Calculated properties

Within DFT-r2SCAN, MnO3Zr [R3c, #161] is found to have a unit-cell volume (hexagonal axes) of 363.3 Å³, a number of formula units Z of 6 and a volume per atom of 12.11 Å³.

GaAlPAs [P3m1] was studied in PET-OMat-S (machine-learned potential), where its cell volume (8 atoms) equals 177.9 Å³.

LaYSe2 [P4/mmm] was studied in DFT (LDA), where its unit-cell volume equals 98.88 Å³ and its number of formula units Z equals 1.

Mo3O11Tc [Cm, #8] was studied in r2SCAN+U, where its volume of the unit cell (Z = 2) equals 452.1 Å³ and its volume per atom equals 15.07 Å³.

Within DFT-HSE06, CrK2Se2 [Ibam, #72] (remark: not the ground state; doubtful: it relaxed to a cell whose proportions differ from the given one's by over 8%) is found to have a conventional cell volume (20 atoms) of 630.8 Å³.

ZrSi2O6 [C2/c] was studied in MACE-MPA-0 (machine-learned potential), where its volume of the unit cell equals 479.7 Å³ and its number of formula units Z equals 4.

Within rVV10, HfS6Sn2 [P-31m, #162] is found to have a volume of the unit cell (9 atoms) of 213.1 Å³.

Within r2SCAN+U, Cl11CsPu2 [Ibam, #72] is found to have a unit cell volume (56 atoms) of 2152 Å³.

Co2Ni5Pt4 [Cm, #8] was studied in EAM (force field), where its volume of the unit cell equals 265.6 Å³ and its number of atoms in the cell equals 22.

B5CdK3O10 [P21/c, #14] was studied in rVV10, where its unit-cell volume equals 1032 Å³ and its number of atoms in the cell equals 76.

Within r2SCAN+U, Tl3FeF6 [Fm-3m] is found to have a cell volume of 742.0 Å³ and a number of atoms in the cell of 40.

BeCd5Se2Te4 [P3m1, #156] was studied in TM, where its unit cell volume (12 atoms) equals 362.9 Å³ and its volume per atom equals 30.24 Å³.

Within r2SCAN+rVV10, Ba4Cl3I2N [C2, #5] is found to have a unit cell volume (Z = 2) of 733.8 Å³.

BiCaClS2 [C2/m, #12] was studied in MACE-MPA-0 (machine-learned potential), where its unit cell volume equals 550.1 Å³ and its number of formula units Z equals 4.

NbMo2Se2Te4 [P3m1] was studied in DFT (LDA), where its unit cell volume (Z = 1) equals 209.8 Å³ and its volume per atom equals 23.31 Å³.

HfZrO4 (HZO) [P4/mmm, #123] was studied in DFT-PBE, where its unit-cell volume (6 atoms) equals 66.14 Å³.

Within r2SCAN+rVV10, PdIn2 [I4/mcm] is found to have a cell volume V of 241.8 Å³, a number of atoms in the cell of 12 and a volume per atom of 20.15 Å³.

CuHfS3Tl [Cmcm, #63] was studied in DFT-r2SCAN, where its volume of the unit cell equals 513.6 Å³, its number of atoms in the cell equals 24 and its volume per atom equals 21.40 Å³.

Within DFT-r2SCAN, Ni2Fe3Co2 [Imm2] (remark: doubtful: it relaxed to a cell whose proportions differ from the given one's by over 8%) is found to have a unit cell volume (14 atoms) of 157.6 Å³ and a volume per atom of 11.25 Å³.

Al2S3 (aluminum sulfide) [C2/m, #12] was studied in MACE-MPA-0+D3(BJ) (machine-learned potential), where its cell volume (Z = 4) equals 437.0 Å³ and its volume per atom equals 21.85 Å³.

Within DFT-PBEsol, O6SbY3 [R-3, #148] is found to have a cell volume V (hexagonal axes) of 898.6 Å³ and a number of formula units Z of 6.

GeNbPt [Pnma, #62] was studied in DFT-r2SCAN, where its volume of the unit cell (12 atoms) equals 192.4 Å³.

AlNiSc2 [P4/mmm, #123] was studied in PET-OMat-S (machine-learned potential), where its volume of the unit cell equals 70.81 Å³ and its number of formula units Z equals 1.

Zn2SnGeO6 [R3] was studied in DFT-PBE, where its volume of the unit cell (hexagonal axes, 30 atoms) equals 324.1 Å³.